DFT results

BEEF-vdW gives intermetallic MgNiAl<sub>2</sub> in Cmcm, no. 63 (compare: mixture) an energy of formation ΔE<sub>f</sub> at the BEEF-vdW level of -0.354 eV/atom, a standard deviation σ<sub>BEEF</sub> of the formation energy E<sub>f</sub> of 0.097 eV/atom, an uncertainty in the energy above the competing-phase mixture of 52 meV per atom and an ensemble probability of stability against decomposition into its competing phases of 32 %. BEEF-vdW predicts that ScZr3Cl4 in R-3m (compare: mixture) has an energy of formation ΔE<sub>f</sub> at the BEEF-vdW level of -1.424 eV/atom, a standard deviation σ<sub>BEEF</sub> of the formation energy E<sub>f</sub> of 0.130 eV/atom, an uncertainty in the energy above the competing-phase mixture of 27 meV per atom and an ensemble probability of stability against decomposition into its competing phases of 1 %. BEEF-vdW gives the lanthanum chromium nitride La<sub>3</sub>Cr<sub>2</sub>N<sub>6</sub> in I4/mmm, no. 139 (compare: mixture) an energy of formation ΔE<sub>f</sub> at the BEEF-vdW level of -0.989 eV/atom, a standard deviation σ<sub>BEEF</sub> of the formation energy E<sub>f</sub> of 0.206 eV/atom, an uncertainty in the energy above the competing-phase mixture of 24 meV per atom and an ensemble probability of stability against decomposition into its competing phases of 0.0 %. BEEF-vdW gives defect chalcopyrite cadmium indium telluride (compare: elements) an energy of formation ΔE<sub>f</sub> at the BEEF-vdW level of -0.384 eV/atom and a standard deviation σ<sub>BEEF</sub> of the formation energy E<sub>f</sub> of 0.068 eV/atom.